Computed values

PET-MAD-S 1.6 (machine-learned potential) predicts that Li4BN2Cl (P4/mmm) has a volume of the unit cell of 138.1 Å³, a number of atoms in the cell of 8 and a volume per atom of 17.26 Å³.
DFT-PBEsol predicts that Al2STe2 (Imm2) has a unit cell volume of 284.7 Å³ and a number of atoms in the cell of 10.
r2SCAN+rVV10 gives Mo3Sb6As (I4/mmm) a cell volume V of 856.0 Å³ and a number of formula units Z of 4.
r2SCAN+rVV10 predicts that wurtzite SiGe (P63mc) has a unit cell volume of 84.58 Å³ and a number of atoms in the cell of 4.
DFT-PBEsol predicts that LaZrPt2Ge2 (P-3m1) has a volume of the conventional unit cell (6 atoms) of 117.7 Å³.
DFT-PBEsol predicts that SrMgGe (F-43m) has a unit-cell volume of 340.0 Å³, a number of formula units Z of 4 and a volume per atom of 28.34 Å³.
r2SCAN+rVV10 predicts that Sr3SiO (Imma) has a unit cell volume (20 atoms) of 505.6 Å³.
PET-MAD-S 1.6 (machine-learned potential) predicts that Na8InHg3Pb4 (P-6m2) has a unit-cell volume (16 atoms) of 466.6 Å³ and a volume per atom of 29.16 Å³.